Calculated properties

C22H34CoN2O20Zn (P-1, #2) was studied in r²SCAN+U+rVV10 shifted to the HSE06 gap, where its principal refractive index at 589 nm (27° from a) equals 1.52, its real part of the refractive index at 589 nm with the electric field 28° off the b axis equals 1.80 and its refractive index at 24° from [001] at a wavelength of 589 nm equals 1.82.
Within HSE06 + SOC, Sc2S3 (Fddd) is found to have a Seebeck tensor component Saa at 900 K without doping of -371 μV/K, an undoped b-axis Seebeck coefficient at 900 K of -331 μV/K and an undoped c-axis Seebeck coefficient at 900 K of -287 μV/K.
Within r²SCAN+rVV10, stannous sulfate (Pnma, #62) is found to have a B/G of 1.79, a P-wave velocity VP of 3.46 km s⁻¹, a transverse elastic wave velocity vt of 1.96 km s⁻¹, a Debye velocity of 2.18 km s⁻¹, a Debye temperature of 270 K and a minimum lattice thermal conductivity of 0.71 W/m·K.
Within DFT (r2SCAN), ScAlCO (R-3m, #166) (evaluated at temperature T = 600 K) is found to have a κ_lat of 8.0 W/m·K, a lattice thermal conductivity κl in the absence of isotopic disorder of 8.0 W/m·K, a phonon thermal conductivity κph in grains of size 100 nm of 5.6 W/m·K, a phonon thermal diffusivity Dph of 2.5 mm²/s, a volumetric heat capacity at constant volume of 3.24 MJ/(m³ K) and an anharmonic phonon line width in % of frequency (heat-capacity-weighted average) of 3.8.
TlCrWO6 (P312) was studied in r²SCAN+U, where its volume per atom equals 11.9 Å³/atom.
Within DFT (r2SCAN), a (10-10) slab of Ba-Ni-Pd compound Ba6NiPd (P-31c, #163) (terminated by a half-occupied layer of Ba4Ni2 over Ba4Pd) is found to have a surface energy γ of 0.42 J/m^2.
Cu2CoGeS4 (I-42m) was studied in DFT (r2SCAN), where its nearest-neighbour Ge–S distance equals 2.26 Å, its nearest-neighbour Cu–S distance equals 2.27 Å and its nearest-neighbour Co–S distance equals 2.29 Å.
lanthanum iridium fluoride (LaIrF6) (Fm-3m, #225) was studied in DFT (r2SCAN), where its B/G equals 3.18, its P-wave velocity VP equals 5.13 km s⁻¹, its transverse elastic wave velocity vt equals 2.41 km s⁻¹, its Debye velocity equals 2.72 km s⁻¹, its Debye temperature equals 297 K and its minimum lattice thermal conductivity equals 0.75 W/m·K.
Within DFT (r2SCAN), iron cobalt antimonide (Fe4CoSb4) (I4/m, #87) is found to have a shear modulus of 13 GPa and a Young's modulus E of 36 GPa.
Within r²SCAN + SOC, electrons in SnI2 (C2/m) is found to have a S at carrier concentration 1e+18 cm⁻³ and T = 900 K of -631 μV/K, a S at carrier concentration 1e+19 cm⁻³ and T = 900 K of -434 μV/K, a S at carrier concentration 1e+20 cm⁻³ and T = 900 K of -249 μV/K and a S at carrier concentration 1e+21 cm⁻³ and T = 900 K of -88 μV/K.
the W-Os-Ir compound WOsIr2 (Cmcm, #63) was studied in DFT (r2SCAN), where its average vacancy-set energy equals 3.01 eV.
the Zr-Pd-Au compound Zr4PdAu (P4/mmm, #123) was studied in DFT (r2SCAN), where its K0 equals 128 GPa.